CrF5 (space group P212121) by r2SCAN+U+rVV10 => atomic volume 13.5 Å^3/atom
triclinic N$_{2}$H$_{8}$Mo$_{4}$O$_{13}$ by r2SCAN+rVV10 => elastic tensor component C$_{11}$ 51.4 GPa, elastic tensor component C$_{12}$ 25.4 GPa, elastic tensor component C$_{13}$ 17.7 GPa, elastic tensor component C$_{22}$ 73.7 GPa, elastic tensor component C$_{23}$ 28.4 GPa, elastic tensor component C$_{33}$ 65.8 GPa